First-principles data

S3 Sb1 Y1 in #11 by r²SCAN+rVV10 → second-order elastic constant C<sub>11</sub> 109 GPa, second-order elastic constant C<sub>12</sub> 44.9 GPa, second-order elastic constant C<sub>13</sub> 47.2 GPa, second-order elastic constant C<sub>22</sub> 110 GPa, second-order elastic constant C<sub>23</sub> 38.8 GPa, second-order elastic constant C<sub>33</sub> 87.0 GPa
Al1 Cr1 Ga2 O6 in #146 by HSE06 → theoretical VBM–CBM gap 5.07 eV
Cd1 Fe1 Mg30 O32 in #123 by r²SCAN+U → mean atomic volume 9.5 Å^3/atom
Cu2 S4 Sn1 Zn1 in #82, Pm-on-Cu substitution, site 2c at 0 0.5 0.25, in the growth that favours it most by r²SCAN with HSE06 band edges (remark: further charges may be stable) → defect formation energy E^f for a mid-gap Fermi level 2.64 eV
Cs2 F12 Rb1 Rh3 in #166 by HSE06 → theoretical minimum direct band gap 3.24 eV, theoretical energy gap including spin-orbit interaction 3.08 eV, theoretical direct band gap with SOC 3.08 eV
Mg2TaN3 in Cmc21 by r²SCAN+rVV10 → depth of the hole polaron level 0.58 eV, STH binding energy 0.08 eV
Li4NiPd3O8 in C2/m by r²SCAN+U → mean atomic volume 9.7 Å^3/atom
In3Al3Sb5As in P3m1 by HSE06 → theoretical VBM–CBM gap 0.46 eV
Rb2BeMnS4 in Fddd by HSE06 → theoretical VBM–CBM gap 1.47 eV
Y3BiS6 in P21/m by r²SCAN → bulk modulus 62.6 GPa
fluorite CaF<sub>2</sub>, vacant Ca site paired with an O-on-F substitution by HSE06 (remark: O_F–v_Ca(+1) can rearrange into a lower defect; the host may rearrange around O_F–v_Ca(+1); the host may rearrange around O_F–v_Ca(-1); O_F–v_Ca can rearrange into a lower defect) → ε(1+/1−) − E<sub>v</sub> 2.35 eV, E<sub>c</sub> − ε(1+/1−) 7.10 eV
BaRuO4 in I41/amd, on the lattice of CaRuO4 by SCAN → net spin moment 0.16 Bohr magnetons per atom
Cl8 In2 Pa1 Tl1 in #10 by r²SCAN+rVV10 shifted to the HSE06 gap → refractive index n (λ → ∞) 2.00, high-frequency dielectric constant 4.00, optical constant n at 589 nm 2.33, Δn (long-wavelength limit) 0.142, birefringence value (Δn) at λ = 589 nm 0.574, direct optical absorption onset E<sub>onset</sub> at 1 μm⁻¹ 2.06 eV
B2 MnZn by r²SCAN+DMFT at 600 K with a fixed double counting → electron thermal conductivity at 600 K from dynamical mean-field theory 6.47 W m-1 K-1
ZnSe (110) on a Bi<sub>2</sub>O<sub>2</sub>Te (103) substrate by r²SCAN+rVV10 → ideal work of separation 0.53 J m-2, shortest interatomic distance across the interface 1.97 Å, interfacial dipole shift 0.67 eV
Li<sub>2</sub>C<sub>6</sub>H<sub>4</sub>O<sub>8</sub>S<sub>2</sub>·2H<sub>2</sub>O in #2 by r²SCAN+rVV10 → K/μ 2.03, longitudinal sound velocity v<sub>L</sub> 4.91 km s⁻¹, transverse wave speed c<sub>T</sub> 2.68 km s⁻¹, Debye sound velocity v<sub>D</sub> 2.99 km s⁻¹, T<sub>D</sub> 418 K, amorphous limit of the lattice thermal conductivity 1.3 W m-1 K-1